Calculated properties

Within r2SCAN+rVV10, PbN2Br2 in C2/m is found to have a m_e* along b of 0.35 mₑ, an electron effective mass along a of 0.36 mₑ and an effective electron mass along c* of 15 mₑ. Y2Ag3 in I4/mmm was studied in r2SCAN, where its nearest-neighbour Ag–Ag distance equals 2.96 angstrom and its shortest Y–Ag distance equals 3.06 angstrom. tetragonal CaFeGe₂Ru in I4̄m2 was studied in HSE06 (remark: without LO-TO splitting), where its highest phonon wavenumber at q = 0 (without LO–TO splitting) equals 260 cm-1. Within HSE06+D3, C3H5N9 in P-1 (+1% biaxial strain in the (001) plane) is found to have a longest N–neighbour distance in the first coordination sphere of 1.438 angstrom and an ε_⊥ (normal to the (001) plane) of -0.885 %.